| crystal | theory | remark | result |
|---|---|---|---|
| amorphous Sr0.8Hf0.2O1.2 on GaN | r2SCAN with hybrid band edges | a learned potential made the glass; this method failed a lab check: barrier for electrons | electron barrier 1.537 eV |
| orthorhombic ScGe(010)/perovskite CaSnO3(001) Schottky contact | r2SCAN+rVV10 with HSE06 band edges | this method failed a lab check: a barrier's change between two metals on one substrate | electron barrier 0.08 eV; hole barrier 4.13 eV |
| Si(001)/PtSi interface, with interfacial Li | r2SCAN with HSE06 band edges | this method failed a lab check: a barrier's change on adding atoms | electron barrier 0.749 eV; hole barrier 0.370 eV |
| tetragonal CoPt(100)/orthorhombic Ag2O3(110) Schottky contact | r2SCAN+rVV10 with HSE06 band edges | this method failed a lab check: a barrier's change between two metals on one substrate | electron barrier 0.27 eV; hole barrier 1.43 eV |
| 1L-MoSi2N4 on an As(0001) electrode | r2SCAN+rVV10 with HSE06 band edges | this method failed a lab check: a barrier's change between two contacts, against spectra | electron barrier 0.871 eV; hole barrier 1.51 eV |
| amorphous Ga0.9Ta0.1O1.6 on monolayer MoSe2 | r2SCAN with hybrid band edges | a learned potential made the glass; this method failed its lab check | electron barrier 0.039 eV; hole barrier 3.161 eV |
| H-terminated diamond(111)/Ti3Cu4 interface | r2SCAN with HSE06 band edges | this method failed its lab check | electron barrier 4.45 eV; hole barrier 0.85 eV |
| Si(110)/ZrOs2 interface | r2SCAN with HSE06 band edges | this method failed its lab check | electron barrier 0.36 eV; hole barrier 0.75 eV |
| tetragonal MoSi2(001)/cubic ScNiBi(100) Schottky contact | r2SCAN+rVV10 with HSE06 band edges | this method failed a lab check: a barrier's change between two metals on one substrate | electron barrier 0.23 eV; hole barrier -0.02 eV |
| 6H-SiC(0001)/LaPd3 interface | r2SCAN with HSE06 band edges | this method failed its lab check | electron barrier 1.14 eV; hole barrier 1.76 eV |
| CsCl-type NdCd(110)/orthorhombic Ba2ZnAs2(010) Schottky contact | r2SCAN+rVV10 with HSE06 band edges | this method failed a lab check: a barrier's change between two metals on one substrate; 4f levels left out | electron barrier 0.156 eV; hole barrier 0.960 eV |
| D8m V5Si3(100)/cubic GaN(110) Schottky contact | r2SCAN+rVV10 with HSE06 band edges | this method failed a lab check: a barrier's change between two metals on one substrate | electron barrier 0.982 eV; hole barrier 2.02 eV |
| cubic LaH2(110)/SiO2(100) (P4_12_12) Schottky contact | r2SCAN+rVV10 with HSE06 band edges | this method failed a lab check: a barrier's change between two metals on one substrate | electron barrier 1.83 eV; hole barrier 5.73 eV |
| tetragonal Y2BiO2(001)/cubic BaSnO3(100) Schottky contact | r2SCAN+rVV10 with HSE06 band edges | this method failed a lab check: a barrier's change between two metals on one substrate | electron barrier -1.40 eV; hole barrier 3.98 eV |
| Bi(0001) on C(110) (diamond structure) | r2SCAN+rVV10 with HSE06 band edges | - | electron barrier 4.12 eV |
| Hf2Cu on AlP(001) | r2SCAN with HSE06 band edges | this method failed its lab check | electron barrier 0.25 eV; hole barrier 2.01 eV |